Computed values

r2SCAN gives TlYP2S6 in P21 a bulk modulus B of 24 GPa.